## TlInS2 (thallium indium sulfide) (space group R3m)
PET-OMAD-S (machine-learned potential) results
lowest Γ-point phonon frequency excluding acoustic modes (imaginary reported as negative): 46.79 1/cm
isotropically averaged linear thermal expansion coefficient (TEC) at room temperature: 20.99 10⁻⁶/K
in-plane (⊥ c) coefficient of linear thermal expansion at room temperature: 8.945 10⁻⁶/K
CTE ∥ c at room temperature: 45.08 10⁻⁶/K
Grüneisen parameter at room temperature: 1.914
heat capacity Cp at room temperature: 98.36 J/(mol K)

## half-Heusler MgCuSn
PBEsol results
isotropically averaged linear thermal expansion coefficient (TEC) at room temperature: 15.36 10⁻⁶/K
Grüneisen parameter at room temperature: 1.644
heat capacity Cp at room temperature: 73.23 J/(mol K)
S at 298.15 K: 103.38 J/(mol K)

## SrY3 (space group P-6m2)
r²SCAN results
energy above hull (E_hull): 101 meV per atom
atomization energy per atom: 3.44 eV/atom
electronic density of states at the Fermi level N(EF): 0.82 per eV per atom
bare linear specific-heat coefficient γb: 7.72 mJ/(mol K²)
crystallographic density Dx: 3.94 g/cm^3

## Nb2CuGa (space group P4/mmm)
r²SCAN results
energy above hull (E_hull): 106 meV per atom
atomization energy per atom: 5.08 eV/atom
electronic density of states at the Fermi level N(EF): 0.46 per eV per atom
bare linear specific-heat coefficient γb: 4.32 mJ/(mol K²)
crystallographic density Dx: 8.51 g/cm^3